Computed values

HSE06 run on double perovskite Sr2CuWO6 (0 0 1) surface, O-terminated, with 2 Sr beneath, from the bulk band edges finished: surface electron affinity = 1.6 eV
r²SCAN+U run on manganese titanium oxide (MnTi2O4) (space group I41/a), (0 0 1) facet, Mn-terminated, with 2 O beneath, from the bulk band edges finished: surface electron affinity = 3.6 eV
r²SCAN run on Si(CN2)2 (1 0 0) surface (space group Pn-3m), terminated by half a layer of Si, with 2 N beneath, from the bulk band edges finished: surface electron affinity = 2.9 eV
HSE06 run on Gd3Y13O24 (space group C2), (110) surface, ending in Y over GdY2O6, from the bulk band edges finished: surface electron affinity = 0.2 eV
vdW-DF2 run on copper vanadium oxide (CuVO3) (space group Cm), (0 1 0) facet, film thickness 9.4 Å finished: surface electron affinity = 5.3 eV
HSE06 run on strontium bismuth vanadium oxide (Sr2BiV3O11) (space group P-1), (1 0 0) facet, terminated by half a layer of O, with O, half a layer of O and V beneath, from the bulk band edges finished: surface electron affinity = 3.9 eV
r²SCAN run on Cu10Hg3Zn2Sn5S20 (0 0 1) surface (space group C2), terminated by half a layer of Hg, with S, Cu, S, Sn and S beneath, from the bulk band edges finished: surface electron affinity = 4.8 eV
HSE06 run on La2SiO5 (1 0 -1) surface (space group P21/c), O-terminated, with O and La beneath, from the bulk band edges finished: surface electron affinity = 1.2 eV
r²SCAN run on chromium hafnium vanadium nitride (Cr2HfVN4) (space group R3m), (11-20) facet, film thickness 4.5 Å (remark: doubtful) finished: surface electron affinity = 3.8 eV
HISS run on TeSe2, S(Se) in a sheet, 1-in-24 replacement finished: electron affinity = 5.2 eV
HSE06 run on zirconium selenide (ZrSe3) (space group P21/m), (1 0 0) facet, Se-terminated, with Se and Zr beneath, from the bulk band edges finished: surface electron affinity = 4.4 eV
r²SCAN+rVV10 run on Ca5Se4S (space group Immm), (010) surface, ending in Ca5Se4S over Ca5Se4S, from the bulk band edges finished: surface electron affinity = 2.5 eV
HSE06 run on yttrium osmium iodide (Y6OsI10) (space group P-1), (0 0 1) facet, I-terminated, with I and I beneath, from the bulk band edges finished: surface electron affinity = 3.7 eV
HSE06 run on α-TeO2 (1 0 0) surface, Te-terminated, with O beneath, from the bulk band edges finished: surface electron affinity = 2.3 eV
HSE06 run on nickel scandium chloride (NiSc7Cl12) (space group R-3), (31-42) facet, Sc-terminated, with NiSc5Cl12 beneath, from the bulk band edges finished: surface electron affinity = 2.9 eV
HSE06 run on KHBr2 (1 0 0) surface (space group I4/mcm), film thickness 7.3 Å finished: surface electron affinity = 1.8 eV
HSE06 run on ordered ZnTe0.5Se0.5 (1 0 0) surface (space group P-4m2), ZnSe-terminated, with ZnTe beneath, from the bulk band edges finished: surface electron affinity = 3.8 eV
r²SCAN+rVV10 run on CuGa3As2Te2 (0 0 1) surface (space group P-4m2), terminated by half a layer of Cu, with Te beneath, from the bulk band edges finished: surface electron affinity = 4.1 eV
HSE12s run on magnesium cadmium sulfide (MgCd2S3) (space group Cmc21), (0 1 0) facet, film thickness 7.1 Å finished: surface electron affinity = 3.7 eV
HSE06+D3(BJ) run on ordered WSe1.5Te0.5 (space group P2/m), isolated sheet, N = 2 layers finished: surface electron affinity = 3.3 eV
r²SCAN run on Lu2Cu2O5 (space group Pna21), (110) surface, ending in CuO over half a plane of Lu, O and Lu, from the bulk band edges finished: surface electron affinity = 3.3 eV
r²SCAN run on TiGeO4 (1 1 0) surface (space group Cmmm), O-terminated, with Ti beneath, from the bulk band edges finished: surface electron affinity = 6.3 eV
HSE06 run on yttrium selenide (Y2Se3) (space group Fddd), (1 0 3) facet, Y2Se3-terminated, with Y2Se3 beneath, from the bulk band edges finished: surface electron affinity = 3.7 eV
HSE06 run on titanium platinum gallium antimonide (Ti2Pt2GaSb) (space group I-42d), (1 1 2) facet, GaSb-terminated, with 2 Pt beneath, from the bulk band edges finished: surface electron affinity = 3.8 eV
r²SCAN run on orthorhombic perovskite YInO3 (1 2 1) surface, O-terminated, with 2 O beneath, from the bulk band edges finished: surface electron affinity = 3.3 eV
r²SCAN run on LuCuO2 (space group P63/mmc), (11-20) surface, ending in LuCuO2 over LuCuO2, from the bulk band edges finished: surface electron affinity = 1.6 eV
r²SCAN run on La2Zn2SbAsO2 (0 0 1) surface (space group P4mm), terminated by half a layer of Sb, with 2 Zn beneath, from the bulk band edges finished: surface electron affinity = 4.7 eV
HSE06 run on o-Zr3N4 (1 0 1) surface, ZrN-terminated, with N beneath, from the bulk band edges finished: surface electron affinity = 3.1 eV
PBEsol run on WMoS2Te2, neutral S vacancy (next to 2 Mo and 1 W) in a sheet, 36-atom cell (remark: doubtful) finished: electron affinity = 3.6 eV
HSE06 run on Sr6SnO8 (space group Fm-3m), (100) surface, ending in O over Sr4O2, from the bulk band edges finished: surface electron affinity = 0.8 eV
r²SCAN+U run on sodium manganese chloride (Na2Mn3Cl8) (space group R-3m), (10-11) facet, Cl-terminated, with Cl and 2 Mn beneath, from the bulk band edges finished: surface electron affinity = 2.9 eV
r²SCAN+U run on Cs2KFeF6 double perovskite (1 0 0) surface, KFeF4-terminated, with F beneath, from the bulk band edges finished: surface electron affinity = 3.0 eV